{"compound": "Cr3N2", "space_group": "R-3c", "system": "(0001) surface, 7.1 Å film", "method": "PBEsol+DMFT", "γ [mJ/(mol K²)]": 18.440}
{"compound": "AuNi7", "space_group": "Fm-3m", "method": "PBEsol+DMFT", "γ [mJ/(mol K²)]": 183.68}
{"compound": "HfTaCoNi", "space_group": "Amm2", "method": "PBEsol+DMFT", "γ [mJ/(mol K²)]": 5.456}
{"compound": "cubic perovskite LaTiO3", "system": "at 8 GPa", "method": "PBEsol+DMFT", "γ [mJ/(mol K²)]": 6.130}
{"compound": "orthorhombic V2Cr2Al5", "space_group": "Immm", "system": "+2% biaxial strain in the (001) plane, other dimensions held", "method": "PBEsol+DMFT", "γ [mJ/(mol K²)]": 53.595}
{"compound": "rhombohedral Co4Ag3", "space_group": "R-3m", "system": "+1.5% uniaxial strain along [11-20]", "method": "PBEsol+DMFT", "γ [mJ/(mol K²)]": 117.39}
{"compound": "tetragonal Hf5Os4Co", "space_group": "P4/mmm", "system": "+1.5% biaxial strain in the (001) plane", "method": "PBEsol+DMFT", "γ [mJ/(mol K²)]": 11.17}
{"compound": "TiCu2Al", "space_group": "Fm-3m", "method": "PBEsol+DMFT", "γ [mJ/(mol K²)]": 4.536}
{"compound": "orthorhombic Mg2RuGa", "space_group": "Imm2", "method": "PBEsol+DMFT", "γ [mJ/(mol K²)]": 2.648}
{"compound": "cubic ordered Ba0.5Sr0.5NbO3", "space_group": "Fm-3m", "system": "at 10 GPa", "method": "PBEsol+DMFT", "γ [mJ/(mol K²)]": 3.745}
{"compound": "trigonal Nb2C", "space_group": "P-3m1", "system": "+0.75% biaxial strain in the (10-10) plane", "method": "PBEsol+DMFT", "γ [mJ/(mol K²)]": 2.697, "lab value": "unstrained NbC0.5 (alloy, orthorhombic): Sommerfeld coefficient 0.839 mJ/(mol K²)"}
{"compound": "cubic TaRh", "space_group": "Pm-3m", "method": "PBEsol+DMFT", "γ [mJ/(mol K²)]": 6.754}